{"formula": "ordered Mg0.5Cd0.25Zn0.25O", "sg": "R3m, No. 160", "xc": "rVV10", "CBM effective mass [m_0]": 0.23}
{"formula": "YSeO4F", "sg": "C2/m, No. 12", "xc": "DFT (r2SCAN)", "CBM effective mass [m_0]": 1.10}
{"formula": "AlGaSTe2", "sg": "Cc, No. 9", "xc": "DFT (r2SCAN)", "CBM effective mass [m_0]": 0.47}
{"formula": "Er2TbTl3Se6", "sg": "C2/m, No. 12", "xc": "r2SCAN+rVV10", "CBM effective mass [m_0]": 0.74}
{"formula": "HfO2", "sg": "P42/nmc", "xc": "DFT (r2SCAN)", "CBM effective mass [m_0]": 0.96}
{"formula": "ordered Cs0.5Li0.5YS2", "sg": "Cmcm, No. 63", "xc": "r2SCAN+rVV10", "CBM effective mass [m_0]": 0.58}
{"formula": "AlCrAc2O6", "sg": "P4/mmm, No. 123", "xc": "DFT (r2SCAN)", "remark": "not the ground state", "CBM effective mass [m_0]": 0.74}
{"formula": "TaSr5Sb3O15", "sg": "P3m1, No. 156", "xc": "GAM", "CBM effective mass [m_0]": 0.43}
{"formula": "potassium metaniobate", "sg": "P4mm, No. 99", "xc": "DFT (LDA)", "remark": "doubtful: the cells may differ in a second way, such as a distortion that only some of them made, so their differences needn't come from the stated change", "CBM effective mass [m_0]": 0.37}
{"formula": "KNiBr3", "sg": "P63/mmc", "xc": "r2SCAN+U+rVV10", "CBM effective mass [m_0]": 5.40}
{"formula": "RbK2PbCl5", "sg": "Immm", "xc": "r2SCAN+rVV10", "CBM effective mass [m_0]": 0.36}
{"formula": "orthorhombic lithium titanium oxyphosphate", "xc": "DFT (r2SCAN)", "CBM effective mass [m_0]": 14.00}
{"formula": "Pb4SrSeS4", "sg": "Imm2, No. 44", "xc": "hybrid DFT (HSE06)", "remark": "doubtful", "CBM effective mass [m_0]": 0.38}
{"formula": "MnCdSe2", "sg": "Cm, No. 8", "xc": "DFT (LDA)", "CBM effective mass [m_0]": 0.13}
{"formula": "Ga7AlN8", "sg": "Cm", "case": "at 2 GPa", "xc": "DFT-PBEsol", "CBM effective mass [m_0]": 0.19}
{"formula": "Ta2K3PO9", "sg": "P-3m1, No. 164", "xc": "r2SCAN+D3(BJ)-ATM", "CBM effective mass [m_0]": 0.59}
{"formula": "NaScB2O5", "sg": "P21/c", "xc": "DFT (r2SCAN)", "CBM effective mass [m_0]": 9.80}
{"formula": "ordered In0.5Ga0.5S0.25Se0.75", "sg": "Pm, No. 6", "case": "-3.6% (001) biaxial strain", "xc": "vdW-DF-C09", "CBM effective mass [m_0]": 0.19}
{"formula": "Ca4Te3Br2", "sg": "C2/m, No. 12", "xc": "r2SCAN+rVV10", "CBM effective mass [m_0]": 0.55}
{"formula": "HgCeLi2Se4", "sg": "P2/m, No. 10", "xc": "DFT (r2SCAN)", "CBM effective mass [m_0]": 40.00}
{"formula": "Al4EuBaO8", "sg": "P-31m, No. 162", "xc": "DFT (r2SCAN)", "CBM effective mass [m_0]": 0.42}
{"formula": "C4H6O2", "sg": "Fdd2, No. 43", "xc": "HSE06+D3", "CBM effective mass [m_0]": 1.52}
{"formula": "SrRu(PO4)2", "sg": "C2/m", "xc": "DFT (r2SCAN)", "CBM effective mass [m_0]": 9.10}
{"formula": "HfCe2Se5", "sg": "Pnma, No. 62", "xc": "DFT (r2SCAN)", "CBM effective mass [m_0]": 1.20}
{"formula": "titanium diphosphate", "sg": "C2/c, No. 15", "xc": "DFT (r2SCAN)", "CBM effective mass [m_0]": 4.60}
{"formula": "CaPbF4", "sg": "P4/mmm, No. 123", "xc": "SCAN+rVV10", "CBM effective mass [m_0]": 0.85}
{"formula": "alpha-SnS", "sg": "Pnma", "case": "+0.8% biaxial strain in the (001) plane", "experiment": "unstrained SnS (orthorhombic, Pnma): electron mass = 0.45 m_e (density-of-states)", "xc": "DFT-PBEsol", "remark": "doubtful: it relaxed to a cell whose proportions differ from the given one's by over 8%", "CBM effective mass [m_0]": 0.20}
{"formula": "Co15O28", "sg": "P-1", "xc": "r2SCAN+U", "CBM effective mass [m_0]": 12.00}
{"formula": "TlLi4SbO6", "sg": "C2, No. 5", "xc": "DFT (r2SCAN)", "CBM effective mass [m_0]": 0.48}
{"formula": "RhTbSr3O6", "sg": "R-3c, No. 167", "xc": "DFT (r2SCAN)", "CBM effective mass [m_0]": 4.80}
{"formula": "ordered Ba2.25Ca0.75MoN4", "sg": "P21, No. 4", "xc": "DFT (r2SCAN)", "CBM effective mass [m_0]": 1.00}
{"formula": "PtSn2SeS5", "sg": "Cm, No. 8", "xc": "rVV10", "CBM effective mass [m_0]": 0.49}